Simulation summary

Within r²SCAN+D3(BJ), Sn3ZrSe3S5 (space group P1) is found to have a unit-cell volume of 291.5 Å³ and a number of atoms in the cell of 12.
PbSbO2Br (space group P21/m) was studied in PBEsol, where its unit-cell volume (Z = 2) equals 220.4 Å³.
MnCoK2S4 (space group C222) was studied in r2SCAN, where its unit-cell volume equals 359.4 Å³ and its number of atoms in the cell equals 16.
Within PBEsol+D3, fluorite-type In2Au is found to have a unit-cell volume of 270.5 Å³ and a number of atoms in the cell of 12.
Co8PoO32S7 (space group Cmm2) was studied in r²SCAN+U, where its unit-cell volume equals 1108 Å³ and its number of atoms in the cell equals 96.
Within PBE, Al2AsSb (space group P-4m2) is found to have a unit-cell volume of 107.1 Å³, a number of atoms in the cell of 4 and a volume per atom of 26.77 Å³.
Within PBE, chalcopyrite InAgS2 (space group I-42d) is found to have a unit-cell volume (Z = 4) of 403.8 Å³.
Within MACE-MPA-0 (machine-learned potential), GeCO4 (space group F-43m) is found to have a unit-cell volume (Z = 4) of 366.8 Å³ and a volume per atom of 15.28 Å³.
Within r2SCAN, NiSmP (space group P6_3/mmc) is found to have a unit-cell volume (Z = 4) of 211.9 Å³ and a volume per atom of 17.66 Å³.
K2PbClF6 (space group Fm-3m) was studied in PBEsol, where its unit-cell volume (Z = 4) equals 837.7 Å³.
Within PBEsol, NbTaP2 (space group Fmm2) is found to have a unit-cell volume of 995.4 Å³ and a number of formula units Z of 16.
rock-salt YN (space group Fm-3m) was studied in PBE, where its unit-cell volume (Z = 4) equals 118.1 Å³.
Within r²SCAN+rVV10, SbSeBr (space group Pnma) is found to have a unit-cell volume (12 atoms) of 346.8 Å³ and a volume per atom of 28.90 Å³.
Within r²SCAN+D3(BJ), BiSeCl (space group Cmc2_1) is found to have a unit-cell volume (12 atoms) of 357.5 Å³.
Within r²SCAN+rVV10, SrRbSb (space group Pnma) is found to have a unit-cell volume (Z = 4) of 495.6 Å³.
Within SG4, Ga3Al3Sb4As2 (space group P3m1) is found to have a unit-cell volume (12 atoms) of 320.5 Å³.
CuCaOS (space group Pmmm) was studied in PBE, where its unit-cell volume equals 67.11 Å³ and its number of atoms in the cell equals 4.
Al2ZrSc (space group Amm2) was studied in r2SCAN, where its unit-cell volume equals 158.3 Å³ and its number of atoms in the cell equals 8.
SrMgZn (space group P-6m2) was studied in PBEsol, where its unit-cell volume equals 84.22 Å³ and its number of formula units Z equals 1.
Within PET-OMAD-S (machine-learned potential), Hg6CdTe7 (space group R3m) is found to have a unit-cell volume (hexagonal axes, 42 atoms) of 1453 Å³.
Within r²SCAN+rVV10, HfSiCSn (space group R3m) is found to have a unit-cell volume (hexagonal axes) of 206.0 Å³ and a number of atoms in the cell of 12.
Within PET-OMat-S (machine-learned potential), Zn2AuPdSr2 (space group Pmc2_1) is found to have a unit-cell volume of 284.3 Å³ and a number of atoms in the cell of 12.
Within r2SCAN, TiC3O8 (space group Cmmm) is found to have a unit-cell volume of 213.4 Å³ and a number of formula units Z of 2.
GaGe2InTe5 (space group P3m1) was studied in LDA, where its unit-cell volume (Z = 1) equals 241.8 Å³.